At the DFT (PBE) level, ScFeO3 (R32) (remark: not the ground state) shows a unit-cell volume (hexagonal axes) of 338.4 Å³ and a number of formula units Z of 6.
At the r²SCAN+U level, Eu2UF8 (I4/mmm, no. 139) shows a volume of the unit cell of 374.0 Å³, a number of formula units Z of 2 and a volume per atom of 17.00 Å³.
According to vdW-DF3-opt2, CaSn2S3 (I4/mmm, no. 139) has a conventional cell volume (12 atoms) of 287.2 Å³.
According to r2SCAN meta-GGA, Bi2LaAlO6 (R3) has a cell volume V (hexagonal axes, Z = 3) of 430.7 Å³.
According to r2SCAN meta-GGA, CsTa(PO4)2 (R-3) has a cell volume V (hexagonal axes) of 598.7 Å³ and a number of formula units Z of 3.
According to rev-vdW-DF2, HfO2 (P-3m1, no. 164) has a conventional cell volume (3 atoms) of 40.97 Å³.
At the HSEsol level, CsTlWO4 (Cm, no. 8) shows a unit cell volume of 604.8 Å³ and a number of atoms in the cell of 28.
At the r2SCAN meta-GGA level, Y4HfTiIr2Si4 (I-42m, no. 121) shows a cell volume V of 474.4 Å³, a number of atoms in the cell of 24 and a volume per atom of 19.77 Å³.
At the r2SCAN meta-GGA level, W2BeB (Amm2) shows a unit cell volume (8 atoms) of 86.32 Å³ and a volume per atom of 10.79 Å³.
At the r2SCAN meta-GGA level, NaCaPt2In (Imm2, no. 44) shows a cell volume V of 219.1 Å³ and a number of formula units Z of 2.
At the r2SCAN meta-GGA level, Al7PAs6 (R3, no. 146) shows a unit cell volume (hexagonal axes, Z = 3) of 946.1 Å³.
At the r2SCAN meta-GGA level, GeSi2C2Sn (P3m1, no. 156) shows a cell volume of 93.41 Å³ and a number of atoms in the cell of 6.
At the r2SCAN meta-GGA level, ScBO3 (R32) shows a unit cell volume (hexagonal axes, 15 atoms) of 152.8 Å³.
According to DFT (PBE), CrSi (F-43m, no. 216) has a unit cell volume (Z = 4) of 164.0 Å³.
At the HSE06+D3(BJ) level, Te4Sb3AsSe2 (Cm, no. 8) shows a unit-cell volume of 553.0 Å³, a number of atoms in the cell of 20 and a volume per atom of 27.65 Å³.
According to HSE06 hybrid DFT, RhPb2 (I4/mcm, no. 140) has a unit-cell volume of 261.5 Å³, a number of atoms in the cell of 12 and a volume per atom of 21.79 Å³.
According to r2SCAN meta-GGA, B3N2P (I-4m2) has a unit cell volume of 92.04 Å³, a number of formula units Z of 2 and a volume per atom of 7.670 Å³.
At the HSE06 hybrid DFT level, Be2Ga5P5Se2 (Pmn21, no. 31) shows a cell volume V of 546.6 Å³ and a number of atoms in the cell of 28.
At the DFT (PBEsol) level, Al2CoCu2 (Fmmm, no. 69) shows a unit cell volume (Z = 4) of 236.9 Å³ and a volume per atom of 11.85 Å³.
At the r²SCAN+U level, ZnNiGe2O6 (C2/c) shows a volume of the unit cell (Z = 4) of 438.4 Å³.
According to HSE06 hybrid DFT, NbWAsP (Imm2, no. 44) has a volume of the unit cell of 125.8 Å³ and a number of atoms in the cell of 8.
At the HSE06+D3 level, BaSnS3 (Pnma, no. 62) shows a volume of the conventional unit cell of 467.8 Å³ and a number of formula units Z of 4.
According to r²SCAN+rVV10, Th(HPO3)2 (P-3m1, no. 164) has a unit cell volume of 154.1 Å³, a number of formula units Z of 1 and a volume per atom of 14.01 Å³.
According to HSE06 hybrid DFT, NbMoW4CN5 (Pm) (remark: doubtful: this method may have relaxed the cell to another structure than the given one) has a volume of the unit cell of 122.1 Å³ and a number of formula units Z of 1.